First-principles data

GaZnCo2Pt2Hf2 (space group P-4m2) (6 GPa) was studied in LDA, where its N(E) within ~0.2 eV of E_F equals 0.590 states/eV per atom and its largest single-site spin moment (m_max) equals 0.000 Bohr magnetons.